Within r²SCAN, Sn3W(PO4)6 (space group R3) (at 300 K) is found to have a phonon thermal conductivity in the a direction inside one 100 nm grain of 1.1 W m⁻¹ K⁻¹ and a grain-interior phonon thermal conductivity parallel to b at 100 nm grain size of 1.1 W m⁻¹ K⁻¹.

Within r²SCAN, AgScPaS4 (space group Imma) is found to have an E above hull of 37 meV per atom, an E_coh of 5.22 eV/atom, a ρ of 5.04 g/cm^3 and a formation enthalpy with spin-orbit coupling of -1.629 eV/atom.